Calculated properties

CaAgP (space group No. 11) by r²SCAN => bulk/shear modulus ratio 1.63, longitudinal sound velocity vL 5.17 km s⁻¹, shear-wave speed cs 3.00 km s⁻¹, average acoustic velocity 3.33 km s⁻¹, Debye temperature (ΘD) 366 K, glass limit of κ_lat 0.85 W m⁻¹ K⁻¹
Ge(PO4)F (space group No. 62) by r²SCAN => mean Ge Bader volume 5.7 Å^3, mean P Bader volume 2.7 Å^3, mean O Bader volume 14.0 Å^3, mean F Bader volume 12.4 Å^3
melt-quenched amorphous Ge–Se (31 at.% Ge and 69 at.% Se) by r2SCAN+rVV10 (remark: a learned potential made the glass; its conductivities tend to be high) => Cahill-Pohl minimum thermal conductivity at 300 K 0.26 W m⁻¹ K⁻¹, Cahill–Pohl κ_min in the high-temperature limit 0.26 W m⁻¹ K⁻¹, P-wave velocity VP 2.19 km s⁻¹, transverse speed of sound 1.21 km s⁻¹
TaNbC2 (space group No. 187), at 5 GPa by optB88-vdW => DOS near EF (about ±0.2 eV) 0.394 states/eV per atom, mean Fermi velocity ⟨vF⟩ 4.482 10⁵ m/s
Sr2Pd6GaP (space group No. 166) by r²SCAN => ρ × λ (worst axis) 388 ×10⁻¹⁶ Ω m²
LaRu3Ga2 (space group No. 191) by r²SCAN => first-neighbor distance r(Ru–Ga) 2.57 Å, first-neighbor distance r(La–Ga) 3.18 Å
LaAsSe (space group P21/m) by r2SCAN+rVV10 => per-atom electron population of the occupied La(5d) states 1.9, per-atom electron population of the occupied La(4f) states 0.2, normalized first moment of the occupied La 4f projected density of states about EF -1.60 eV, per-atom electron population of the occupied As(4s) states 1.7, normalized first moment of the occupied As 4s projected density of states about EF -10.32 eV, per-atom electron population of the occupied As(4p) states 3.4
TiW7 (space group No. 166) by r²SCAN => unscreened intraband plasma energy 5.57 eV, minimum principal-axis bare plasma energy ħω_p,min 5.49 eV, position of the lowest plasmon resonance 10.39 eV, plasmonic quality factor −ε1/ε2 at 633 nm 0.10, solar absorptance αs (opaque) 37 %, light transmittance τv of a 10 nm layer 19 %